{"formula": "cubic Ni3Ir", "sg": "Pm-3m, #221", "xc": "r2SCAN", "mean Ni Bader volume [Å³]": 10.1, "mean Ir Bader volume [Å³]": 16.2}
{"formula": "rhombohedral AlTa3(PO4)6", "sg": "R3, #146", "xc": "r2SCAN", "rms displacement of O along c at 298 K [Å]": 0.114, "root-mean-square displacement of oxygen perpendicular to the c axis at 298 K [Å]": 0.112}
{"formula": "orthorhombic Mg3Ga8", "sg": "Immm, #71", "xc": "r2SCAN", "R at λ = 450 nm [%]": 69, "R at λ = 550 nm [%]": 64, "R at λ = 633 nm [%]": 63, "R at λ = 650 nm [%]": 63}
{"formula": "Hf2InSb3", "sg": "P-4m2", "xc": "r2SCAN", "elastic shear modulus [GPa]": 51.2, "Young's modulus [GPa]": 130, "Poisson ratio (ν)": 0.27, "theoretical density [g/cm3]": 9.83, "modulus of hydrostatic compression [GPa]": 95.1, "universal anisotropic index": 0.74}